With GGA-PBE, we obtain for In6AlAs7 (R3m) a unit cell volume (hexagonal axes, 42 atoms) of 1205 Å³ and a volume per atom of 28.70 Å³. Calculations on LaPbAlTiO6 (F-43m) with GGA-PBE yield a unit cell volume (Z = 4) of 470.7 Å³ and a volume per atom of 11.77 Å³. Calculations on Ti4MoPd (P4/mmm) with AM05 yield a unit cell volume (Z = 1) of 93.28 Å³. With PET-MAD-S 1.6 (machine-learned potential), we obtain for Mo3Mn3Pt2 (P-6m2) a unit cell volume (8 atoms) of 110.6 Å³. Calculations on AlLuTa2O8 (P2) with MACE-MPA-0 (machine-learned potential) yield a unit cell volume (12 atoms) of 138.6 Å³. With rev-vdW-DF2, we obtain for Sr3PdAs4 (Immm) a unit cell volume of 433.5 Å³ and a number of atoms in the cell of 16. With r²SCAN, we obtain for sodium auride (NaAu) (P6_3/mmc) a unit cell volume (4 atoms) of 101.6 Å³. With PET-OMat-S (machine-learned potential), we obtain for Si6GeC5 (P31m) a unit cell volume (Z = 1) of 143.3 Å³. Calculations on cubic BaSnO3 (Pm-3m) with r²SCAN yield a unit cell volume (5 atoms) of 70.95 Å³. Calculations on GdRhIn (P-62m) with r²SCAN yield a unit cell volume (9 atoms) of 193.0 Å³ and a volume per atom of 21.45 Å³. With r²SCAN, we obtain for Ba4PtP (P2/m) a unit cell volume of 292.7 Å³ and a number of formula units Z of 1. Calculations on tetragonal tungsten trioxide (P4/nmm) with AM05 yield a unit cell volume of 112.4 Å³ and a number of formula units Z of 2.